DFT results

## Be₂SeTe [P-4m2], holes
r2SCAN + spin-orbit coupling results
largest ratio of power factor to scattering time at 300 K: 5.6 ×10¹⁰ W/(m K² s)
largest ratio of power factor to scattering time at 600 K: 20 ×10¹⁰ W/(m K² s)
largest ratio of power factor to scattering time at 900 K: 44 ×10¹⁰ W/(m K² s)

## amorphous Ga0.9Zr0.1O1.55 on GaN
r2SCAN with hybrid band edges results
remark: a learned potential made the glass
VBO (barrier for holes): 1.357 eV

## C₂₈H₃₆S₂ [P-1]
r2SCAN+rVV10 results
electric field gradient V_zz at S: 17.2 ×10²¹ V/m²
EFG asymmetry parameter η at the S site: 0.73
abs(C_Q) for S: 28.9 MHz
max. NQR freq. (S): 15.7 MHz

## CaFeNbO₆Sr [C2/c]
r2SCANh results
calculated min. direct gap: 2.46 eV
calculated density: 5.13 g/cc
ΔE vs. competing phases: 27 meV/atom

## Co₂Ir₂Rh [P-3m1]
r2SCAN results
shear elastic modulus: 159 GPa
Young's modulus: 402 GPa
Poisson's ratio: 0.26
calculated density: 15.5 g/cc
incompressibility K: 285 GPa
A^U: 0.13

## Mg₂O₃Zn [Cmc2₁]
r2SCAN results
ion-clamped dielectric constant: 3.17
ε_ion: 3.37
real part of the refractive index: 1.78
optical anisotropy Δn: 0.024
sub-bandgap reflectance: 0.079
electronic polarisability: 7.10 Å³ per formula unit

## B₅Nd₂ [C2/c]
r2SCAN results
formation enthalpy: -0.6 eV per atom

## F₆NaRb₂Yb [R-3]
r2SCAN results
largest spin magnetic moment in an atom-centered sphere: 0.96 Bohr magnetons

## BiNiTe [Pmn2₁]
MS-B86bl results
electronic DOS in a window of about ±0.2 eV centered on the Fermi energy: 0.600 states/eV per atom

## S₅Ti [Cmcm]
r2SCAN+rVV10 results
electric field gradient V_zz at Ti: -1.64 ×10²¹ V/m²
EFG asymmetry parameter η at the Ti site: 0.47
abs(C_Q) for Ti: 9.81 MHz
max. NQR freq. (Ti): 2.05 MHz

## C₉Fe₃O₉Te₂ [P-1], 1.5 GPa
HSE06 results
calculated E_g: 2.5 eV

## Mn₂OTi₄ [Fd-3m]
r2SCAN results
formation enthalpy: -0.9 eV per atom

## Ba₂CuO₆Re [R-3m]
r2SCAN results
convex hull distance ΔE_hull: 26 meV/atom
cohesive energy E_c: 5.51 eV per atom
calculated density: 7.39 g/cc
energy of formation including the spin-orbit interaction: -2.246 eV per atom

## TiV4W [F-43m]
HSEsol results
volume: 14 Å³/atom

## Au₂BaGeS₂Se₂ [C2], at T = 300 K
r2SCAN+rVV10 results
κ_ph ∥ a: 1.4 W m⁻¹ K⁻¹
lattice thermal conductivity along [010]: 0.55 W m⁻¹ K⁻¹
LTC along the c-axis: 1.9 W m⁻¹ K⁻¹

## Be₇H₂₀Mg₃ [P2₁]
r2SCANh results
calculated min. direct gap: 5.45 eV
calculated density: 1.03 g/cc
ΔE vs. competing phases: 9 meV/atom

## AlNiPt₂Zn₂Zr₃ [Amm2]
r2SCAN results
abs(C_Q) for Zn: 2.96 MHz
max. NQR freq. (Zn): 0.811 MHz
electric field gradient V_zz at Al: -0.48 ×10²¹ V/m²
abs(C_Q) for Al: 1.69 MHz
max. NQR freq. (Al): 0.503 MHz

## Ca3P [Pnma]
r2SCAN+rVV10 results
mean Bader effective charge Q_B of P: -2.32 e

## CCrNNb [P4/mmm], under biaxial strain of +2.4% in the (001) plane, other dimensions fixed
PBEsol results
magnetic moment per atom: 0.0 Bohr magnetons per atom

## Cu₂STe₂Zr [C2/m]
r2SCAN results
tellurium 5p occupation number per atom: 4.5
Te 5p-band center vs. VBM (occupied states): -3.31 eV
sulfur 3p occupation number per atom: 4.7
S 3p-band center vs. VBM (occupied states): -4.37 eV

## O₈SnSrV₂ [C2/c]
r2SCAN results
volume: 15 Å³/atom

## MgMoₓCr₁₋ₓO₄ (x = 0.25) [C2/m], random-alloy phase
HSE06 results
calculated E_g: 3.9 eV

## AsB₂P [I-42d]
r2SCAN results
max. EO coefficient r_ij: 0.50 pm/V
largest EO figure of merit n³r: 13.8 pm/V
maximum electro-optic figure of merit n³r/ε (ε along the field): 1.50 pm/V

## In₁₀Nb₃Ti [Amm2]
r2SCAN results
magnetic moment per atom: 0.0 Bohr magnetons per atom